tetragonal As2LaV (P4/nmm) by r2SCAN -> cell volume V 172.5 Å³, number of atoms in the cell 8, volume per atom 21.56 Å³
rhombohedral PtSe (R3m) by SevenNet-0 (machine-learned potential) -> cell volume V (hexagonal axes) 357.9 Å³, number of formula units Z 9
triclinic C6H7NO2 (P-1) by r2SCAN+rVV10 -> cell volume V (32 atoms) 273.3 Å³
tetragonal GaLiO2 (I4_1/amd) by BLYP -> cell volume V (16 atoms) 153.9 Å³
α-quartz O2Si by non-SCC DFTB (tight binding) -> cell volume V 110.7 Å³, number of atoms in the cell 9
TaMnFe4Ge2 (R-3m) by PBE -> cell volume V (hexagonal axes) 294.5 Å³, number of formula units Z 3
orthorhombic AuCs3 (Cmcm) by optB86b-vdW -> cell volume V (16 atoms) 965.4 Å³
trigonal AlGaP4Sc2 (P3m1) by MACE-MPA-0 (machine-learned potential) -> cell volume V 566.3 Å³, number of formula units Z 3
cubic O6RuSr2Ti (Fm-3m) by PET-OMat-S (machine-learned potential) -> cell volume V (Z = 4) 492.6 Å³, volume per atom 12.32 Å³
orthorhombic AlCrSi (Fdd2) by r2SCAN -> cell volume V 305.0 Å³, number of formula units Z 8
CsScW2O8 (P-3m1) by r2SCAN -> cell volume V (12 atoms) 240.4 Å³
tetragonal Li2MnSe4Sn (I-4) by PET-OMat-S (machine-learned potential) -> cell volume V (Z = 2) 417.2 Å³
Y3Bi2Te (P-3m1) by r2SCAN+rVV10 -> cell volume V 182.6 Å³, number of atoms in the cell 6, volume per atom 30.44 Å³
scheelite-type O4ScV by r2SCAN -> cell volume V (24 atoms) 250.0 Å³
rhombohedral S12WY6 (R-3) by r2SCAN -> cell volume V (hexagonal axes, Z = 3) 1329 Å³
monoclinic Al3Ga2InSe3Te3 (Cm) by PET-OMAD-S+D3(BJ) (machine-learned potential) -> cell volume V (24 atoms) 629.3 Å³